{"formula": "Ni5Co2Cu4", "sg": "Cm", "xc": "HSE06 hybrid DFT", "N(E) within ~0.4 eV of E_F [states/eV per atom]": 0.296, "spin polarization near the Fermi level [%]": -26.98, "largest local spin magnetic moment μ_spin [Bohr magnetons]": 2.207}
{"formula": "Sr3LaTi4O12", "sg": "Amm2", "xc": "r2SCAN+U", "Ti local moment [Bohr magnetons]": 0.19}
{"formula": "CaVMoO6", "sg": "Cc", "xc": "r2SCAN+U", "rigidity modulus [GPa]": 49.2, "Young's modulus E [GPa]": 128, "Poisson's ratio ν": 0.30, "mass per unit volume [g/cm³]": 4.17, "bulk modulus (K) [GPa]": 97.2, "A^U": 0.94}
{"formula": "BaFe2Si2", "sg": "I4/mmm", "xc": "GGA-PBEsol", "mean atomic volume [Å³/atom]": 18.3}
{"formula": "Gd3ONSe2", "sg": "C2/m", "case": "(20-1) surface, ending in O over Gd, from the bulk band edges", "xc": "r2SCAN meta-GGA", "E_vac − E_VBM [eV]": 5.13}
{"formula": "KNO3-III", "case": "biaxially strained by +1% in the (10-10) plane", "xc": "GGA-PBEsol", "strain energy [meV atom⁻¹]": -0.008, "⟨σ_∥⟩ (tension positive) [GPa]": 0.252}
{"formula": "Sc4ZrSb5", "sg": "Immm", "xc": "r2SCAN+rVV10", "interband ε_2 averaged over 800–2500 nm": 14}
{"formula": "CrPtGa", "sg": "P3m1", "xc": "r2SCAN+SOC", "net magnetic moment μ [μB/atom]": 1.34}